First-principles data

With r2SCAN, we obtain for Fe2CoB in Pnma a magnetic moment of 1.57 μB/atom.
With r2SCAN, we obtain for YNiPdIn in No. 216 a magnetic moment of 0.00 μB/atom.
Calculations on PbNbS3 in No. 3 with r2SCAN yield a magnetic moment of 0.00 μB/atom.
With r²SCAN+rVV10, we obtain for Th2HfTe7 in P21/m a magnetic moment of 0.00 μB/atom.
With r2SCAN, we obtain for SiNH in No. 198 a magnetic moment of 0.00 μB/atom.
With HSE06, we obtain for BiNbO4 in No. 13 a magnetic moment of 0.00 μB/atom.
With PBE, we obtain for U2NiSb4 in No. 115 a magnetic moment of 0.00 μB/atom.
Calculations on LaNb2N4 in C2/m with r2SCAN yield a magnetic moment of 0.00 μB/atom.
With PBE, we obtain for RbSbCl6 in No. 132 a magnetic moment of 0.00 μB/atom.
With PBE, we obtain for CeIrAl4Si2 in No. 123 a magnetic moment of 0.00 μB/atom.
With PBE, we obtain for Np2O2Te in No. 139 a magnetic moment of 1.60 μB/atom.
With r2SCAN, we obtain for LiLuCdWO6 in No. 146 a magnetic moment of 0.00 μB/atom.